First-principles data

1. Cu5ZnAl2 (I4/mmm): DFT (r2SCAN) Re ε_r at 633 nm wavelength -7.4, Im(ε) at 633 nm 7.0
2. palladium(II) disulfate (PdS₂O₇) (Cmcm, no. 63): G0W0 from r2SCAN minimum direct band gap E_g (G0W0 on r2SCAN) 3.13 eV, ΔE_g (direct minus fundamental, G0W0 from r²SCAN) 0.02 eV
3. CuAlTe2 (R-3m): hybrid DFT (HSE06) average DOS within approximately ±0.2 eV of the Fermi level 0.324 states/eV per atom, mean Fermi speed 5.796 10⁵ m/s
4. NbMoCu6 (P4/mmm): SOGGA formation energy 0.21 eV/atom